Computed values

We ran r²SCAN on zirconium disilicide/In2AsP (110) and found that its interface energy per unit area is -0.191 J m-2.

When NiBi2/aluminum nitride (10-10) is calculated with r²SCAN, the interface energy per unit area is 2.20 J m-2.

When MoNi3/AlGaN2 (0001) is calculated with r²SCAN, the interface energy per unit area is 2.07 J m-2.

We ran r²SCAN on TaIr3/CdZnTe2 (110) and found that its interface energy per unit area is 1.81 J m-2.